Calculated properties

compound; symmetry; functional; result
MnPtPdNi; Pmmm; PBEsol; volume of the unit cell (Z = 1) 52.91 Å³
CdHg₃Pb₂Si₂P₈; C2; r2SCAN; "volume of the unit cell 770.4 Å³; number of formula units Z 2"